{"formula": "C6H8ClN3O5", "sg": "P-1", "xc": "r²SCAN+rVV10", "ΔE(VB1–VB2) [eV]": 0.08}
{"formula": "film of Pm-3m LaZn(100) on P4/nmm NdSF(001)", "xc": "r²SCAN+rVV10", "remark": "this method failed a lab check: work of separation", "work of separation per unit area [J/m²]": 1.36}
{"formula": "AgErGe", "sg": "P-62m", "xc": "r2SCAN", "Er 5d partial density of states at the Fermi level per eV per Er atom": 0.19, "Ag 4d partial density of states at the Fermi level per eV per Ag atom": 0.015, "Ge 4s partial density of states at the Fermi level per eV per Ge atom": 0.002, "Ge 4p partial density of states at the Fermi level per eV per Ge atom": 0.069}
{"formula": "ZrAgRbSe2S", "sg": "P21/m", "xc": "HSE06", "calculated energy gap [eV]": 1.15}
{"formula": "CaRb4Cl6", "sg": "R-3c", "xc": "r²SCAN+rVV10", "mean atomic volume [A^3/atom]": 31.8}
{"formula": "PtAgTeO6(112) surface", "sg": "C2/c", "case": "terminated by 2 O over 2 O and PtTe, from the bulk band edges", "xc": "HSE06", "surface electron affinity [eV]": 6.14}
{"formula": "PtBa6As2", "sg": "C2/m", "xc": "r²SCAN+rVV10", "bulk modulus B [GPa]": 14}
{"formula": "UNaSe4", "sg": "R-3m", "xc": "r2SCAN", "mean atomic volume [A^3/atom]": 26.1}